Simulation summary

RhLa5Se4 (I4/mmm)
functional: DFT-HSE06
theoretical band gap: 0.00 eV

TlSbO4(100) slab (Cmmm), 13.7 Å film
functional: TM
remark: doubtful: it includes the strain energy of another functional's geometry
surface energy: 1.76 J/m²

In3Rh2Nb3 (P-62m)
functional: DFT-r2SCAN
resistivity times mean free path along worst axis: 29.7 ×10⁻¹⁶ Ω m²

Ru3Y2Si (P63/mmc)
functional: DFT-r2SCAN
site moments (Y): -0.09 μB
site moments (Ru): 0.75 μB
site moments (Si): -0.03 μB

OsFr2BrClF4 (Fmm2)
functional: DFT-r2SCAN
distance to the next valence band of its spin: 0.54 eV

Al5Ag4 (Cm)
functional: DFT-r2SCAN
states at the Fermi level per eV per atom of its element (Ag 4d): 0.061
states at the Fermi level per eV per atom of its element (Al 3p): 0.26

TaCrRa2O6 (Fm-3m)
functional: r²SCAN+SOC
orbital moments (spins along c, Cr): -0.035 μB
orbital moments (spins along a, Cr): -0.035 μB

C20H20Cu5N6O14 (P-1)
functional: DFT-HSE06
theoretical band gap: 3.85 eV

Sc6MgTe8 (Fm-3m)
functional: DFT-HSE06
theoretical band gap: 0.00 eV

Sn4SSe2Te (R3m), on the lattice of Pb4SSe2Te
functional: DFT-PBEsol
theoretical band gap: 0.41 eV

PuCrNa2S4 (P2/m)
functional: DFT-r2SCAN
formation energy: -1.52 eV per atom

1L-MoSi2N4/1L-MoSTe
functional: r²SCAN+rVV10
binding energy: 19.17 meV/Å²
spacing: 3.604 Å
interface dipole: -0.132 eV

AgPdSc2 (P4/mmm)
functional: BEEF-vdW
formation energy: -0.54 eV per atom

P63/mmc Zr3Al3C5(0001) on F-43m CdTe(111)B
functional: r²SCAN+rVV10
shortest distance across: 2.60 Å
interface dipole: -2.66 eV

Mg4Te3Se (R3m)
functional: r²SCAN+SOC
r2SCAN gap with the coupling: 2.36 eV

TaHo6O12 (R-3)
functional: DFT-r2SCAN
volume: 13.3 Å³ per atom

Ga2Mg3Y (Immm)
functional: DFT-r2SCAN
absorption of a small sphere in water (400 to 700 nm): 12 μm²/μm³
absorption of a small sphere in water (700 to 1350 nm): 3.8 μm²/μm³

LuB2C(010) slab (Pbam), 13.5 Å film
functional: DFT-PBEsol
density of states within about 0.2 eV of the Fermi level: 0.243 states/eV per atom

Ir12Hf3Sc (P4/mmm)
functional: DFT-r2SCAN
mean Bader charge (Sc): 1.64 e
mean Bader charge (Hf): 1.90 e
mean Bader charge (Ir): -0.61 e

Al5GaP5Sb (P3m1)
functional: PET-OMat-S (machine-learned potential)
lowest optical phonon at the zone centre (negative if imaginary): 45.84 cm⁻¹
mean lattice thermal conductivity at 300 K: 21.01 W/(m K)
lattice thermal conductivity across the c axis at 300 K: 26.69 W/(m K)
lattice thermal conductivity along the c axis at 300 K: 9.648 W/(m K)
mean lattice thermal conductivity at 300 K with a single isotope of each element: 21.20 W/(m K)

Cu6Sr2As5 (I4/mmm), neutral interstitial strontium, 26-atom cell
functional: DFT-HSE06
density of states within about 0.4 eV of the Fermi level: 0.113 states/eV per atom

Ca9CdO10 (C2/m), Ca vacancy, site 2a at 0 0 0, in the growth that favours it most
functional: r²SCAN with HSE06 band edges
formation energy with Fermi level at valence band top (charge +2): 3.36 eV
formation energy with Fermi level at valence band top (charge +1): 3.80 eV
formation energy with Fermi level at valence band top (charge -2): 5.74 eV

BaAu2BiAs (P21/m)
functional: r²SCAN+rVV10
unscreened plasma energy of free electrons: 3.88 eV
least unscreened plasma energy over polarisations: 2.10 eV
lowest plasmon: 11.44 eV
sunlight absorbed by an opaque piece: 49 %
daylight through a 10 nm film: 28 %
width of hyperbolic range: 0.02 eV

Zr6ON (P-31c), (10-10) surface
functional: DFT-r2SCAN
surface energy: 1.77 J/m²

C13H17ClN4O4 (P21)
functional: r²SCAN+rVV10 shifted to the HSE06 gap
refractive index at long wavelengths: 1.72
electronic permittivity: 2.94
refractive index at 589 nm: 1.75
birefringence at long wavelengths: 0.244
birefringence at 589 nm: 0.277
Abbe number: 28

Fe2RbTe3 (Cmcm), neutral tellurium on the iron site, 24-atom cell
functional: DFT-HSE06
net spin moment of the cell: 2 μB
largest spin moment on one atom: 3.391 μB

InPtNd (P-62m)
functional: DFT-r2SCAN
shear modulus: 33.9 GPa
Young's modulus: 91.5 GPa
Poisson ratio: 0.35
density: 10.9 g/cm³
hydrostatic bulk modulus: 102 GPa
universal anisotropy index: 0.66

a-Si85C15 (ρ = 2.364 g/cm³)
functional: r²SCAN+rVV10
remark: a learned potential made the glass; this method failed its lab check; its conductivities tend to be low
Allen-Feldman thermal conductivity (600 K): 0.769 W/(m K)

Cu3Cr (I4/mmm)
functional: SevenNet-l3i5 (machine-learned potential)
remark: not the ground state
bulk modulus: 126 GPa

CaSF (Cmce), at 600 K
functional: DFT-r2SCAN
lattice thermal conductivity within one 100 nm grain (a): 1.3 W/(m K)
lattice thermal conductivity within one 100 nm grain (b): 2.1 W/(m K)
lattice thermal conductivity within one 100 nm grain (c): 2.0 W/(m K)

Sn4TeS3 (Pm)
functional: r²SCAN+rVV10
volume: 26.8 Å³ per atom

C4H9N4Sb (P-1)
functional: DFT-HSE06
theoretical least direct gap: 3.68 eV
theoretical band gap with spin-orbit coupling: 3.50 eV
theoretical least direct gap with spin-orbit coupling: 3.66 eV